## BiZn$_{2}$VO$_{6}$ [P$\bar{1}$], O vacancy (Vac$_{O}$), 2i position, fractional coordinates 0.44, 0.62, 0.19
r2SCAN with HSE06 band edges results
number of unpaired electrons in the +2 charge state: 0.00
number of unpaired electrons in the +1 charge state: 1
number of unpaired electrons in the 0 charge state: 0.00

## yttrium vanadate [Cmcm], H in an interstitial position (H$_{i}$)
r2SCAN with HSE06 band edges results
number of unpaired electrons in the +1 charge state: 0.00
number of unpaired electrons in the 0 charge state: 1

## β-trisilicon tetranitride, Mg substituting for Si (Mg$_{Si}$)
r2SCAN with HSE06 band edges results
remark: further charges may be stable
number of unpaired electrons in the 0 charge state: 2
number of unpaired electrons in the -1 charge state: 1
number of unpaired electrons in the -2 charge state: 0.00

## Ba2PtZrO6 [Fm-3m], Al on Zr's site
r2SCAN with HSE06 band edges results
remark: further charges may be stable
number of unpaired electrons in the 0 charge state: 1
number of unpaired electrons in the -1 charge state: 0.00